Computed values

At the r2SCAN+rVV10 level, Ga2BiAs in P-4m2 shows an absorption of a small sphere in water (400 to 700 nm) of 8.4 μm²/μm³ and an absorption of a small sphere in water (700 to 1350 nm) of 2.9 μm²/μm³.